Computed values

| crystal | space group | system | functional | theoretical band gap Eg [eV] | measured |
|---|---|---|---|---|---|
| α-cristobalite SiO2 | P41212 | +1% biaxial strain in the (001) plane, other dimensions held | DD-RSH-CAM | 10.80 | unstrained SiO2 (amorphous, fused silica): band gap 9.0 eV (298 K) |
| Y₂AuIr intermetallic | Fm3̄m | - | SCAN+rVV10 | 0.00 | - |